Calculated properties

[r2SCAN+D3(BJ)] MgVPO2F8 (space group Cm): volume of the unit cell = 346.0 Å³, number of atoms in the cell = 26
[DFT-PBE] Co8GeSi7 (space group R3): cell volume V (hexagonal axes) = 530.8 Å³, number of formula units Z = 3
[DFT-HSE06] Cd2Zr3O8 (space group C2/m): unit-cell volume = 368.5 Å³, number of formula units Z = 2
[RPBE] β-silicon nitride: cell volume V (Z = 2) = 151.3 Å³, volume per atom = 10.81 Å³
[r2SCAN+U] Co2FeSb3O12 (space group P21/c): volume of the conventional unit cell (Z = 2) = 393.5 Å³
[DFT-PBE] dolomite-type MgB2SnO6: unit cell volume (hexagonal axes) = 296.8 Å³, number of atoms in the cell = 30
[DFT-r2SCAN] KBa2LaF8 (space group I-4m2): unit cell volume = 443.8 Å³, number of atoms in the cell = 24
[SevenNet-l3i5+D3(BJ) (machine-learned potential)] Zn2HgO3 (space group C2/m): cell volume (Z = 2) = 148.0 Å³
[DFT (LDA)] MgMnTe2 (space group P-3m1) (remark: not the ground state): unit cell volume (Z = 1) = 97.94 Å³
[PBE+D3(BJ)] Al3PAs2 (space group P3m1): cell volume = 131.7 Å³, number of atoms in the cell = 6, volume per atom = 21.95 Å³
[DFT-r2SCAN] Ta4Mn (space group I4/m): unit cell volume = 165.7 Å³, number of atoms in the cell = 10
[MS2] IrPt5Zn3Al3 (space group P3m1): unit cell volume = 166.6 Å³, number of formula units Z = 1, volume per atom = 13.88 Å³
[DFT-r2SCAN] indium oxyfluoride (InOF) (space group Fddd): unit cell volume (48 atoms) = 605.8 Å³
[rMS-RPBEl] MoPd3 (space group P63/mmc): unit cell volume (8 atoms) = 118.3 Å³
[MACE-MPA-0 (machine-learned potential)] CoNi2Si6 (space group Immm): unit cell volume (Z = 2) = 238.1 Å³
[PBE0] keatite (silica): unit cell volume = 510.5 Å³, number of atoms in the cell = 36
[PET-OMat-S (machine-learned potential)] Ni2PCl (space group P-4m2): volume of the conventional unit cell (Z = 1) = 62.81 Å³, volume per atom = 15.70 Å³
[DFT-r2SCAN] MgCu5 (space group P-62m): unit cell volume (Z = 1) = 74.85 Å³
[PET-MAD-S 1.6+D3(BJ) (machine-learned potential)] Al6AsP2Sb3 (space group Cm): unit cell volume = 596.6 Å³, number of formula units Z = 2
[DFT-r2SCAN] LaMn2TeO6 (space group P1): unit cell volume (Z = 1) = 133.0 Å³
[MACE-MPA-0 (machine-learned potential)] Ag3BiO4 (space group Aem2) (remark: doubtful): unit cell volume (Z = 4) = 490.7 Å³, volume per atom = 15.34 Å³
[PET-OMat-S (machine-learned potential)] Ag3Cu2In (space group P-6m2): volume of the conventional unit cell = 101.8 Å³, number of atoms in the cell = 6
[MACE-MPA-0 (machine-learned potential)] Pb2GeSi3C6 (space group P31m): volume of the conventional unit cell = 164.0 Å³, number of formula units Z = 1
[DFT-r2SCAN] Zr4AuIn3 (space group P4/mmm): unit cell volume = 170.3 Å³, number of formula units Z = 1
[CHGNet 0.3.0 (machine-learned potential)] L12 PtNi3: unit-cell volume = 48.48 Å³, number of atoms in the cell = 4, volume per atom = 12.12 Å³
[DFT-PBE] rock-salt lithium chloride: unit-cell volume (8 atoms) = 135.9 Å³, volume per atom = 16.99 Å³
[DFT-r2SCAN] W2RhZn (space group P4/nmm): unit-cell volume (Z = 20) = 1182 Å³, volume per atom = 14.77 Å³
[DFT-r2SCAN] MnCu4Sn (space group F-43m): conventional cell volume (24 atoms) = 331.9 Å³
[PET-OMat-S (machine-learned potential)] InCuHfSeS2 (space group P21/m): volume of the unit cell (12 atoms) = 279.8 Å³
[DFT-PBEsol] Na2NbNO6 (space group R32): cell volume V (hexagonal axes) = 433.9 Å³, number of formula units Z = 3
[DFT-r2SCAN] PbZn4Te5 (space group I4/mmm): unit cell volume = 520.9 Å³, number of formula units Z = 2, volume per atom = 26.05 Å³
[DFT-PBE] MgZn2O3 (space group P3m1): unit-cell volume = 73.90 Å³, number of formula units Z = 1, volume per atom = 12.32 Å³